First-principles data

corundum alumina, C–vacancy pair moving on the O sublattice, charge state -2 by CCSD(T) embedded in RPA+ (remark: At the highest saddle the closed shell isn't the lowest electronic state; this method missed its lab check) → migration barrier in all three dimensions 5.15 eV
rhombohedral lithium tantalate, vacancy-mediated O self-diffusion, charge state +2 by r²SCAN (remark: not checked against measurements) → migration barrier for the second-shortest hop (2.79 Å) 1.17 eV
rutile germanium dioxide, diffusion of interstitial W, charge state +6 by HSE (remark: r2SCAN's barrier changed by -0.87 eV from the smaller supercell to the larger, so it may not be converged in the cell's size; In r2SCAN a form with the displaced host atom further from the guest, or the host further rearranged, lies up to 0.9 eV below the lowest compact form) → migration energy barrier along the [0 0 1] direction 1.82 eV
L21 AlHfNi2, diffusion of interstitial Ni, path: the easiest by r2SCAN on a learned potential's paths → barrier height for migration 0.01 eV